compound & symmetry & functional & remark & result \\
\hline
MnNbGe & P-62m, #189 & r²SCAN & - & net magnetic moment per f.u. 0.00 μ_B \\
Mg$_2$LaCa & Fm-3m, #225 & r²SCAN & - & net magnetic moment per f.u. 0.00 μ_B \\
Hf$_{15}$CuO$_{32}$ & P1, #1 & r²SCAN & the magnetic order is undecided & total magnetic moment 3.00 μB/formula unit \\
NbZrCN & P4/mmm, #123 & r²SCAN & - & net magnetic moment 0.00 μB per formula unit \\
AlNi$_6$Mn & P4/mmm, #123 & r²SCAN & - & magnetic moment 6.36 μB/formula unit \\
RbI$_2$Cl & Pnma, #62 & PBE & - & net magnetic moment per f.u. 0.00 μ_B \\
FeAgRb$_2$Cl$_6$ & R3m, #160 & r2SCAN+U+rVV10 & the magnetic order is undecided & total magnetic moment 1.0 μB per formula unit \\
HgMoNbZr$_2$ & I4mm, #107 & r2SCAN+rVV10 & - & net magnetic moment 0.00 μB per formula unit \\
AlCu$_4$K$_4$F$_{15}$ & Pm, #6 & r²SCAN & - & net magnetic moment per f.u. 0.00 μ_B \\
GaMnRh$_2$ & Fm-3m, #225 & r²SCAN & - & total magnetic moment per formula unit 0.00 μB \\
LaBaH$_5$ & I4$_1$md, #109 & r²SCAN & - & total spin moment 0.00 μB/formula unit \\
double perovskite OsBa$_2$NaO$_6$ & - & r²SCAN & - & magnetic moment 1.0 μB per formula unit \\
ScMg$_2$SbO$_6$ & R3, #146 & r²SCAN & - & net magnetic moment 0.00 μB/formula unit \\
Gd5Bi3O12 & Im-3m & r²SCAN & the magnetic order is undecided & net magnetic moment 7.0 μB/formula unit \\
Ni$_2$La$_2$O$_7$ & Fd-3m, #227 & r2SCAN+U & - & total spin moment 0.00 μB/formula unit \\
FeCo4Ni & P6/mmm & HSE06 & another spin order may be lower & total magnetic moment 11.48 μB/formula unit \\
AlTiZr$_2$ & Fm-3m, #225 & PBEsol & - & net moment per formula unit 1.40 μB \\
Cu$_4$TlBr$_5$ & P-4m2, #115 & r2SCAN+rVV10 & - & total magnetization 0.00 μB per formula unit \\
SnBaGe$_3$O$_9$ & P-6c2, #188 & r²SCAN & - & magnetic moment 0.00 μB/formula unit \\
Ba2Nb5O5N4 & P4/mmm & r²SCAN & - & total spin moment 0.00 μB/formula unit \\
Al$_3$Nd$_2$Si & P6/mmm, #191 & r²SCAN & 4f moments left out & magnetic moment 0.00 μB per formula unit \\
GaGd$_3$C$_3$ & Pmma, #51 & r²SCAN & - & magnetic moment 0.00 μB per formula unit \\
InAgCoSe$_3$ & Cm, #8 & PBEsol & not the ground state & magnetic moment per formula unit 2.26 μB \\
SnCuO$_2$ & Imma, #74 & PBEsol & - & net magnetic moment 0.30 μB/formula unit \\